At the PBEsol level, ScGaN2 in R-3m, no. 166 (+0.5% biaxial strain in the (0001) plane) shows an a-axis lattice constant of 3.121 Å, a unit-cell edge length c of 14.72 Å, a ρ of 5.727 g/cm³, a mean nearest-neighbor separation of 2.168 Å, a min. N–1NN distance of 2.156 Å and a maximum first-shell bond length around nitrogen of 2.204 Å.